Computed values

tetragonal ZnSnP2 (zinc tin phosphide) in P-4m2, tetragonal by HSE06+SOC => ratio of electrical conductivity to relaxation time at 600 K without doping 2.5e-05 ×10¹⁸ per Ω m s, ratio of electrical conductivity to relaxation time at 900 K without doping 0.0032 ×10¹⁸ per Ω m s
hexagonal-diamond Ge by r2SCAN+SOC (remark: The undoped crystal's own electrons and holes change the coefficient by 10 μV/K or more up to 10¹⁹ per cm³ at 300 K, up to 10¹⁹ at 600 K and up to 10²⁰ at 900 K, and the second set's often at heavier doping and lower temperature too. Those values, of which some even have their sign reversed, hang on the gap, and on giving electrons and holes the same relaxation time. r2SCAN can close a real gap. HSE06 gives these bands a gap of 0.29 eV) => ratio of electrical conductivity to relaxation time at 300 K without doping 0.56 ×10¹⁸ per Ω m s, ratio of electrical conductivity to relaxation time at 600 K without doping 1.8 ×10¹⁸ per Ω m s, ratio of electrical conductivity to relaxation time at 900 K without doping 4.2 ×10¹⁸ per Ω m s
tetragonal In2GeTe4 in I-42m, tetragonal by HSE06+SOC => ratio of electrical conductivity to relaxation time at 300 K without doping 0.0098 ×10¹⁸ per Ω m s, ratio of electrical conductivity to relaxation time at 600 K without doping 0.49 ×10¹⁸ per Ω m s, ratio of electrical conductivity to relaxation time at 900 K without doping 2.3 ×10¹⁸ per Ω m s
monoclinic Bi3AsS6 in P2_1/m, monoclinic by r2SCAN+SOC (remark: The undoped crystal's own electrons and holes change the coefficient by 10 μV/K or more up to 10¹⁸ per cm³ at 600 K and up to 10²⁰ at 900 K, and the second set's often at heavier doping and lower temperature too. Those values, of which some even have their sign reversed, hang on the gap, and on giving electrons and holes the same relaxation time. r2SCAN usually makes a gap too narrow. HSE06 gives these bands a gap of 0.95 eV) => ratio of electrical conductivity to relaxation time along the highest-conductivity axis at 600 K without doping 0.067 ×10¹⁸ per Ω m s, ratio of electrical conductivity to relaxation time along the highest-conductivity axis at 900 K without doping 0.75 ×10¹⁸ per Ω m s, electrical conductivity divided by relaxation time (undoped, second-best conducting axis, 600 K) 0.010 ×10¹⁸ per Ω m s, electrical conductivity divided by relaxation time (undoped, second-best conducting axis, 900 K) 0.097 ×10¹⁸ per Ω m s, smallest eigenvalue of the σ/τ tensor at zero doping and 600 K 0.0078 ×10¹⁸ per Ω m s, smallest eigenvalue of the σ/τ tensor at zero doping and 900 K 0.069 ×10¹⁸ per Ω m s